Within r2SCAN+rVV10, GaGeBr$_3$ (Cmcm, orthorhombic) is found to have a unit-cell volume of 558.0 Å³, a number of formula units Z of 4 and a volume per atom of 27.90 Å³.
Within r2SCAN0, SiO$_2$ (Pa$\bar{3}$, cubic) is found to have a unit cell volume (Z = 24) of 1116 Å³.
La$_6$SiPb$_2$ (Amm2, orthorhombic) was studied in SevenNet-l3i5 (machine-learned potential) (remark: doubtful), where its cell volume (Z = 2) equals 594.3 Å³ and its volume per atom equals 33.01 Å³.
Nb$_2$GaC (R3m, rhombohedral) was studied in HSE06, where its conventional cell volume (hexagonal axes, 12 atoms) equals 171.0 Å³.
Within r2SCAN, Tl$_3$GeF$_7$ (P4/mbm, tetragonal) is found to have a unit cell volume of 377.3 Å³ and a number of atoms in the cell of 22.
BaAg$_2$Bi$_2$ (P4/nmm, tetragonal) was studied in r2SCAN, where its volume of the conventional unit cell equals 294.4 Å³, its number of formula units Z equals 2 and its volume per atom equals 29.44 Å³.
Within PBE0, In$_4$As$_3$Bi (Amm2, orthorhombic) is found to have a unit-cell volume of 491.9 Å³ and a number of formula units Z of 2.
Tl2PdF3I (Amm2) was studied in PBEsol, where its unit-cell volume (14 atoms) equals 307.9 Å³.
Within r2SCAN+rVV10, ZnWO4 (P21/c) is found to have a conventional cell volume (Z = 2) of 132.1 Å³ and a volume per atom of 11.01 Å³.
Within PBEsol, SrCa$_3$F$_8$ (Pm$\bar{3}$m, cubic) is found to have a unit cell volume of 167.8 Å³, a number of formula units Z of 1 and a volume per atom of 13.98 Å³.
clinopyroxene ZnSiO$_3$ (C2/c, monoclinic) was studied in r2SCAN, where its cell volume equals 443.6 Å³ and its number of atoms in the cell equals 40.
Within rev-vdW-DF2, Rb2CaCdF6 (Fm-3m) is found to have a cell volume (Z = 4) of 716.7 Å³ and a volume per atom of 17.92 Å³.
B2 ScRu (Pm$\bar{3}$m, cubic) was studied in RPBE, where its volume of the unit cell equals 33.90 Å³, its number of formula units Z equals 1 and its volume per atom equals 16.95 Å³.
AlCrWO$_6$ (P4$_2$nm, tetragonal) was studied in r2SCAN+U, where its unit cell volume (18 atoms) equals 180.0 Å³ and its volume per atom equals 10.00 Å³.
Zr$_2$FeZn (P4/mmm, tetragonal) was studied in r2SCAN, where its cell volume (Z = 1) equals 70.68 Å³.
Within PET-OMat-S (machine-learned potential), PbAl (R-3m) is found to have a volume of the conventional unit cell (hexagonal axes, Z = 3) of 154.9 Å³.
Within MACE-MPA-0 (machine-learned potential), Ba3GeTe4 (P4/mmm) is found to have a unit-cell volume (Z = 1) of 324.2 Å³.
Within r2SCAN+rVV10, Nb$_3$Co$_3$Sb$_4$ (I$\bar{4}$3d, cubic) is found to have a unit cell volume of 686.0 Å³ and a number of atoms in the cell of 40.
Within r2SCAN+rVV10, KLiTe (P4/nmm, tetragonal) is found to have a unit cell volume (Z = 2) of 176.5 Å³ and a volume per atom of 29.41 Å³.
Within r2SCAN+rVV10, CsKS (P4/nmm, tetragonal) is found to have a unit cell volume of 209.7 Å³, a number of atoms in the cell of 6 and a volume per atom of 34.95 Å³.
PaHfMo$_2$ (Fm$\bar{3}$m, cubic) was studied in r2SCAN, where its cell volume V (Z = 4) equals 305.0 Å³.
MoW (Cmmm, orthorhombic) was studied in PBEsol, where its unit cell volume equals 62.19 Å³ and its number of formula units Z equals 2.
Within PBE, fluorite-type CoSi$_2$ is found to have a cell volume (12 atoms) of 155.0 Å³.
Within PBEsol, TiMoAuAl (Pmmm, orthorhombic) is found to have a conventional cell volume (4 atoms) of 61.23 Å³ and a volume per atom of 15.31 Å³.
Within r2SCAN, Ru3Ir (P63/mmc) is found to have a unit cell volume of 109.2 Å³ and a number of atoms in the cell of 8.
Sn4HgSe5 (I4/mmm) was studied in r2SCAN, where its unit-cell volume equals 529.9 Å³ and its number of atoms in the cell equals 20.
Within r2SCAN, TaMoCN (P3m1, trigonal) is found to have a unit-cell volume of 85.95 Å³ and a number of formula units Z of 2.
Within r2SCAN, LaCu3O6 (R-3m) is found to have a unit cell volume (hexagonal axes) of 846.0 Å³ and a number of formula units Z of 6.
Within r2SCAN, NaCuSe$_3$ (C2/c, monoclinic) is found to have a unit cell volume of 470.0 Å³ and a number of formula units Z of 4.
Within optB88-vdW, Cd$_4$S$_3$Se (Cm, monoclinic) is found to have a volume of the unit cell of 434.7 Å³, a number of formula units Z of 2 and a volume per atom of 27.17 Å³.
Within r2SCAN, Rb$_2$NaGdH$_6$ (Fm$\bar{3}$m, cubic) is found to have a volume of the unit cell (40 atoms) of 751.2 Å³.
Ba3LaSr4Zn2 (Amm2) was studied in r2SCAN, where its unit cell volume equals 924.4 Å³, its number of atoms in the cell equals 20 and its volume per atom equals 46.22 Å³.